Computed values

According to DFT-LDA, CaLaAgCu in #216 has a bulk elastic modulus of 60 GPa. At the DFT (PBEsol) level, NiPS(010) in #14 (5.5 Å thick film) shows a vacuum work function of 5.26 eV. At the r2SCAN+rVV10 with dielectric-dependent hybrid r2SCAN band edges level, tetragonal CuGaSe₂(110)/cubic GaAs(110) shows a VBO (film − the substrate) of -0.15 eV. At the r2SCAN meta-GGA level, AgF in #11 shows an electric field gradient V_zz at Ag of -3.32 ×10²¹ V/m², an asymmetry parameter η of the Ag EFG tensor of 0.06, an electric field gradient V_zz at F of 3.01 ×10²¹ V/m² and an asymmetry parameter η of the F EFG tensor of 0.08.